Computed values

r2SCAN predicts that InNb2Zn (P4/mmm, no. 123) has a reflectance dip wavelength of 560 nm and a reflectivity at the bottom of the spectral dip of 49 %. r2SCAN gives AuMgP (P3m1, no. 156) a (ρλ)_max (worst transport axis) of 29.0 ×10⁻¹⁶ Ω m². r²SCAN+rVV10 gives titanium aluminium carbide 312 MAX phase a mean atomic volume of 12.6 Å³ per atom. PBEsol gives YScRhNi (F-43m) an elastic-constant Debye temperature T_D of 296.0 K. r²SCAN+rVV10 gives Hf2O6Pd (P321, no. 150) a formation energy from the elements of -2.69 eV atom⁻¹. r2SCAN predicts that ordered YSn0.5Si0.5 (Amm2, no. 38) has a 4d-projected electron count per Y site in the occupied bands of 2.2, an occupied Y 4d band centre relative to E_F of -2.01 eV, a 5s-projected electron count per Sn site in the occupied bands of 1.3, an occupied Sn 5s band centre relative to E_F of -7.97 eV, a 5p-projected electron count per Sn site in the occupied bands of 2.9 and an occupied Sn 5p band centre relative to E_F of -2.81 eV. r2SCAN predicts that the (110) surface of Cu4AlS5 (I-4) has a surface energy of 0.61 J m⁻². HISS+SOC predicts that Cu2Ta (P6_3/mmc, no. 194) has a mean atomic volume of 13.9 Å³ per atom.